Simulation summary

With r²SCAN, we obtain for La2NiAu (space group P21/m) a density of 8.69 g/cm³, an energy relative to competing phases of 28 meV atom⁻¹, an atomisation energy per atom of 4.54 eV/atom and a density of states at the Fermi level of 0.79 per eV per atom.

With PBEsol, we obtain for RbCdScTe3 (space group Cmcm) a density of 5.30 g/cm³.

Calculations on Rb2CaCl4 (space group I4/mmm) with r²SCAN+rVV10 yield an average volume per atom of 32.6 Å³ per atom.

With r²SCAN, we obtain for FeCrS3 (space group R3c) a density of 3.99 g/cm³, an energy relative to competing phases of 78 meV atom⁻¹ and an atomisation energy per atom of 4.13 eV/atom.

With PBEsol, we obtain for VAlB (space group Cmcm) a Debye temperature ΘD from the average sound velocity of 826.9 K.

Calculations on Rh2AlGe2 (space group P-3m1) with PBEsol yield a total magnetic moment per atom of 0.00 μ_B/atom.

With r²SCAN, we obtain for RbIr4Ge3 (space group P4/mmm) a density of 11.01 g/cm³, an energy relative to competing phases of 108 meV atom⁻¹, an atomisation energy per atom of 5.30 eV/atom and a density of states at the Fermi level of 0.27 per eV per atom.

Calculations on La2CuFeO6 (space group Fm-3m) with r²SCAN+U, averaged at 300 K yield an average effective mass of holes of 0.44 m_e.

With HSE06, we obtain for Rb2HfBr6 (space group P6_3mc) a theoretical direct band gap of 4.28 eV.

With HSE06, we obtain for VTaO4 (space group Pnc2) a largest local spin magnetic moment μ_spin of 1.533 μ_B.

With derived from the RPA on formation and cohesion (on PBEsol's orbitals), we obtain for Li13Pd3 (space group P4/mmm) a formation energy per lithium atom in the random phase approximation of -0.25 eV.

Calculations on cubic BN (-3% (001) biaxial strain) with GFN1-xTB (tight binding) yield a lowest ω_opt(Γ) (< 0 if imaginary) of 1045 cm-1.

With r²SCAN, we obtain for Sc4Pt7Ga6 (space group R3m) a total magnetic moment per atom of 0.00 μ_B/atom.

With non-SCC DFTB (tight binding), we obtain for alpha-cristobalite SiO2 (space group P4_12_12) a ΔE (vs. P3121 phase) of 1.77 meV atom⁻¹.

With r²SCAN+U, we obtain for NaCo2O4 (space group C2/m) an E_f of -1.32 eV/atom.

Calculations on B11 ZrAg (space group P4/nmm) with PBEsol yield a Debye temperature ΘD from the average sound velocity of 310.1 K.

With PBEsol+DMFT at 600 K with J = 0.7 eV and a fixed double counting, we obtain for CrFeNi2 (space group P4/mmm) (j: 0.7, double counting: fixed, kelvin: 600) a spectral weight on magnetic ions normalised to the total at the poorer edge of the DMFT energy gap, assigned 0 if there is no gap or a broad band sets it of 0.0 %.

With r²SCAN, we obtain for ordered Sr0.25Ca0.75N (space group Cm) a total magnetic moment per atom of 0.00 μ_B/atom.

With r²SCAN+rVV10, we obtain for Ru2TiSb (space group I4/mmm) a density of 10.07 g/cm³, an atomisation energy per atom of 5.76 eV/atom and a density of states at the Fermi level of 0.41 per eV per atom.

With r²SCAN, we obtain for Hf3Zr2CoSn3 (space group P63/mcm) a max. atomic moment of 1.33 μ_B, a saturation magnetisation μ_0M_s of 0.04 T, an absolute DOS spin polarization at EF of 4 % and an energetic preference for ferromagnetism over the lowest-lying alternative ordering of 21 meV per magnetic atom.

Calculations on TaIrSn (space group F-43m) with r²SCAN yield an average volume per atom of 19.8 Å³ per atom.

Calculations on Eu2AlTaO6 (space group R-3) with r²SCAN yield a total magnetic moment per atom of 1.40 μ_B/atom.

With r²SCAN, we obtain for Li3Cu (space group Pm-3m) a D(E) averaged from about 0.4 eV below to about 0.4 eV above EF of 0.346 states/eV per atom.

Calculations on TiNb3 (space group P4/mmm) (on the lattice of TiW3) with r²SCAN yield a ρλ figure of merit for basal-plane transport of 3.988 10⁻¹⁶ Ω m² and a bulk resistivity × MFP, c direction of 5.171 10⁻¹⁶ Ω m².